When LiSiBO4 in I-4 is calculated with DFT-HSE06, the theoretical bandgap is 8.57 eV.

We ran DFT-r2SCAN on TlHgF3 in R3c and found that its V/N is 17.7 Å³/atom.

We ran DFT-HSE06 on AcPO4 in P6222 and found that its theoretical bandgap is 6.61 eV.

We ran r2SCAN+rVV10 on Li2BaGeSe4 in I-42m and found that its ΔHf is -1.34 eV/atom.

When VSiF6 in P-31c is calculated with DFT-HSE06, the Heyd–Scuseria–Ernzerhof (HSE06) energy gap Eg is 5.25 eV.

When RbTaO3 (rubidium tantalate) in Cmcm is calculated with DFT-r2SCAN, the density is 6.85 g/cc, the formation energy with respect to competing phases is 53 meV atom⁻¹ and the cohesive energy Ec is 6.25 eV/atom.

When cubic dirubidium selenide is calculated with PBE0@PBE, the theoretical minimum direct energy gap is 3.806 eV.

We ran r2SCAN+rVV10 on La2Ru2Cl in P-6m2 and found that its density is 6.57 g/cc, its formation energy with respect to competing phases is 49 meV atom⁻¹, its cohesive energy Ec is 5.52 eV/atom and its DOS at the Fermi level is 0.52 per eV per atom.

We ran DFT-HSE06 on double perovskite barium indium tantalate and found that its V/N is 14.2 Å³/atom.

When AgAlGe in Ama2 is calculated with DFT-r2SCAN, the V/N is 17.6 Å³/atom.

We ran DFT-r2SCAN on FeRuIrGa in F-43m and found that its density is 12.95 g/cc, its formation energy with respect to competing phases is -48 meV atom⁻¹, its cohesive energy Ec is 5.58 eV/atom and its DOS at the Fermi level is 0.36 per eV per atom.

When GaAl2PAs2 in Cm is calculated with DFT-r2SCAN, the theoretical minimum direct energy gap is 1.934 eV.

When AgAsO3 in C2/m is calculated with DFT-r2SCAN, the ΔHf is -0.95 eV/atom.

When LiSbSe2 in R-3m is calculated with DFT-r2SCAN, the density is 5.12 g/cc and the cohesive energy Ec is 2.99 eV/atom.

When RuTcI4Cl2 in C2/m is calculated with r2SCAN+rVV10, the V/N is 30.7 Å³/atom.

When AlAs (aluminium arsenide) (at a pressure of 1 GPa) is calculated with PET-OMat-S (machine-learned potential), the κl,avg (300 K) is 74.33 W/m·K and the mean κ_lat of the monoisotopic crystal at T = 300 K is 74.33 W/m·K. In the lab, AlAs (sphalerite, F-43m) at ambient pressure shows a thermal conductivity of 84 W/(m K) (300 K).